As2MnO9Zn2 in I4cm by PBE+U -> cell volume (56 atoms) 834.4 Å³
ytterbium zinc nitride YbZnN in P4/nmm by DFT-r2SCAN -> cell volume (6 atoms) 85.80 Å³
copper manganese chromium oxide CuMnCrO4 in Imma by DFT-r2SCAN -> cell volume (Z = 4) 282.5 Å³, volume per atom 10.09 Å³
AuCu3Sn4 in P-3m1 by SevenNet-l3i5 (machine-learned potential) -> cell volume (8 atoms) 162.8 Å³, volume per atom 20.35 Å³
SrY2P in R-3m by optB88-vdW -> cell volume (hexagonal axes) 393.7 Å³, number of atoms in the cell 12
zirconium platinum antimonide Zr2PtSb4 in P21/m by r²SCAN+rVV10 -> cell volume (56 atoms) 1277 Å³, volume per atom 22.81 Å³
Ga2MoO6 in P42/mnm by DFT-r2SCAN -> cell volume (18 atoms) 185.8 Å³
GeHfO8Si2 in C222 by DFT-r2SCAN -> cell volume 248.6 Å³, number of atoms in the cell 24
niobium dioxide in Cmcm by SevenNet-0 (machine-learned potential) -> cell volume (24 atoms) 337.8 Å³
HfSeS in P3m1 by DFT (LDA) -> cell volume (3 atoms) 66.06 Å³
AgBa2O6Sb in I4/m by N12 -> cell volume 287.7 Å³, number of formula units Z 2
NbVIr2 in P4/mmm by DFT-r2SCAN -> cell volume 59.68 Å³, number of formula units Z 1, volume per atom 14.92 Å³
gray tin (tin) by PW91 -> cell volume 294.7 Å³, number of atoms in the cell 8, volume per atom 36.84 Å³
NO2Cl in P21 by r²SCAN+rVV10 -> cell volume (Z = 2) 137.0 Å³
C8H6Te2 in P21/c by HSE06+D3(BJ) -> cell volume (Z = 2) 416.2 Å³
Sn2Zn5S7 in R3m by HISS -> cell volume (hexagonal axes) 943.4 Å³, number of formula units Z 3, volume per atom 22.46 Å³